{"formula": "CrFeV4", "sg": "P4/mmm", "xc": "r2SCAN meta-GGA", "density of states at the Fermi level [per eV per atom]": 0.68}
{"formula": "Ca4Au3Sb", "sg": "I4/mmm", "xc": "HSE12s", "atomic volume [Å³/atom]": 25}